Computed values

1. CuPdO3 in Cmmm: hybrid DFT (HSE06) largest sphere-integrated Cu moment magnitude 0.77 Bohr magnetons
2. C20H16Cl2N4O8Pt in P-1: r2SCAN+rVV10 nitrogen 2p occupation number per atom 3.5, band center ε_2p − E_VBM of occupied N states -5.43 eV, hydrogen 1s occupation number per atom 0.7, band center ε_1s − E_VBM of occupied H states -5.83 eV, platinum 5d occupation number per atom 8.4, band center ε_5d − E_VBM of occupied Pt states -1.54 eV
3. TaW3 in P4/mmm: PBEsol with spin–orbit coupling superconducting critical temperature Tc at μ* = 0.10 0.00 K, superconducting critical temperature Tc at μ* = 0.16 0.00 K
4. ZrAu3Al2 in P63/mmc: DFT (r2SCAN) λ at the reflectance dip 420 nm, dip reflectance 44 %
5. MnFeGe in P-62m: DFT (r2SCAN) average Bader volume of Mn 11.3 Å³, average Bader volume of Fe 12.3 Å³, average Bader volume of Ge 15.7 Å³
6. RbMoCl6 in C2/c: hybrid DFT (HSE06) theoretical Eg^dir 1.29 eV
7. scheelite-type ZrGeO4, one germanium and one zirconium atom with their lattice sites swapped, charge: 0: DFT (r2SCAN) formation energy of a close antisite pair 2.75 eV
8. (010) K2NaInSb2 surface in Cmce, K-terminated, with Sb beneath: r2SCAN+rVV10 outward displacement of the outermost K atoms relative to the slab centre -0.04 Å
9. Td-MoTe2/monolayer GaSe junction: r2SCAN+rVV10 with HSE06 band edges (remark: this method failed a lab check: a barrier's change between two contacts, against spectra) n-type barrier height 1.231 eV, p-type barrier height 1.757 eV
10. LaCr2C2 in Fddd: DFT (r2SCAN) unscreened Drude plasma frequency ħω_p 2.06 eV, lowest principal unscreened plasma frequency 1.80 eV, position of the lowest plasmon resonance 11.29 eV, percentage of solar radiation absorbed by an opaque slab 50 %, visible transmittance T_vis at a film thickness of 10 nm 31 %, width of the energy range where the principal components of Re ε differ in sign 0.00 eV
11. Nb2AlC on a Ge(100) substrate: r2SCAN with HSE06 band edges (remark: this method failed its lab check) n-type barrier height 0.50 eV, p-type barrier height 0.15 eV
12. Ti4NiAl11 in P4mm: DFT (r2SCAN) modulus of rigidity 89.5 GPa, Young's modulus (Y) 215 GPa, negative ratio of transverse to axial strain 0.20, crystal density 3.73 g/cc, K 119 GPa, universal anisotropy index A^U 0.13
13. BaRh3Si2 in P6/mmm: DFT (r2SCAN) Vzz(Ba) 23.2 ×10²¹ V/m², EFG asymmetry parameter η at the Ba site 0.00, absolute value of eQV_zz/h at the barium nucleus 133 MHz, Ba NQR frequency ν_NQR (highest line) 66.3 MHz, Vzz(Rh) 2.43 ×10²¹ V/m², EFG asymmetry parameter η at the Rh site 0.20
14. Rh5PtGa4 in P4/mmm: DFT (r2SCAN) volume magnetization μ0M 0.051 T, spin polarization P at the Fermi energy -27 %
15. Mn2FeCr3O8 in R-3m: r2SCAN+U bulk modulus B0 184 GPa
16. ordered Hg0.125Cd0.875Te in F-43m: DFT (r2SCAN) binding energy Eb of the Frohlich hole polaron 13 meV, electron polaron binding energy (Fröhlich model) 5 meV
17. tetragonal SrCuO2, Mg(Sr) center, 1 of 8 replaced: DFT (PBEsol) energy of substitution 1.8 eV
18. Sc2Co21B6 in Fm-3m: DFT (r2SCAN) modulus of rigidity 85 GPa
19. Zr2GaN in R3m: DFT (r2SCAN) absolute value of eQV_zz/h at the nitrogen nucleus 0.058 MHz, N NQR frequency ν_NQR (highest line) 0.043 MHz
20. MoCr2C in Cmcm: DFT (r2SCAN) resistivity–mean free path product along the worst axis 19.9 ×10⁻¹⁶ Ω m²
21. Na5PuO6 in C2/m, T = 300 K: DFT (r2SCAN) median mean free path Λ of thermal energy carriers 8.6 nm, median group velocity of heat-carrying phonons 2.8 km s⁻¹, median relaxation time τ of the heat carriers 3.9 ps
22. Ti3Nb13 in Pm-3m: DFT (r2SCAN) maximum local magnetic moment 0.59 Bohr magnetons, volume magnetization μ0M 0.14 T, spin polarization ratio at the Fermi energy (absolute value) 5 %, energy of the lowest non-ferromagnetic order relative to the ferromagnetic state 5 meV per magnetic atom
23. C13H16N4OS in P-1: r2SCAN+rVV10 nitrogen 2p occupation number per atom 3.1, band center ε_2p − E_VBM of occupied N states -5.35 eV, sulfur 3p occupation number per atom 4.4, band center ε_3p − E_VBM of occupied S states -1.40 eV
24. ordered Mg0.5Zn0.5Te in P-4m2, V(Te) center: hybrid DFT (HSE06) (remark: further charges may be stable) charge-state transition level (+2/0) referenced to the VBM 1.29 eV, charge-state transition level (+2/0) under the CBM 1.25 eV, charge-state transition level (0/−2) referenced to the VBM 2.26 eV, charge-state transition level (0/−2) under the CBM 0.28 eV
25. RbTl5Cl6 in C2/m: r2SCAN+rVV10 modulus of rigidity 7.0 GPa, Young's modulus (Y) 19.2 GPa, negative ratio of transverse to axial strain 0.37, crystal density 5.60 g/cc, K 23.7 GPa, universal anisotropy index A^U 10
26. MoN in P63/mmc, T = 600 K: DFT (r2SCAN) frequency below which phonons contribute 50% of κL 153 cm⁻¹, frequency below which phonons contribute 90% of κL 252 cm⁻¹
27. brownmillerite Sr2ScGaO5, Mg(Sc) center: r2SCAN with HSE06 band edges (remark: further charges may be stable) unpaired electron number in the q = 0 state 1, unpaired electron number in the q = -1 state 0.00
28. Na2WTe4O12 in C2/c, at 300 K: DFT (r2SCAN) median mean free path Λ of thermal energy carriers 8.9 nm, median group velocity of heat-carrying phonons 1.7 km s⁻¹, median relaxation time τ of the heat carriers 4.5 ps
29. ordered CaSe0.25S0.75 in P2/c, T = 600 K: DFT (r2SCAN) phonon frequency at 50% of cumulative κ_lat (grain size 100 nm) 86 cm⁻¹, phonon frequency at 90% of cumulative κ_lat (grain size 100 nm) 187 cm⁻¹
30. Cu2NpI6 in C2/m: r2SCAN+U+rVV10 theoretical VBM–CBM gap 0.0 eV
31. OsSbS in P21/c: DFT (r2SCAN) one-dimensional rms displacement of Os atoms at 0 K 0.025 Å, one-dimensional rms displacement of Sb atoms at 0 K 0.030 Å, one-dimensional rms displacement of S atoms at 0 K 0.041 Å
32. TaW2N3 in R32: DFT (PBEsol) lowest Γ-point phonon frequency excluding acoustic modes (imaginary reported as negative) 144.5 cm⁻¹, basal-plane ρe-ph at 300 K 24.04 μΩ cm, ρph(300 K) along c 20.73 μΩ cm, e-ph coupling constant 1.024, electronic mean free path ℓ at 300 K 3.166 nm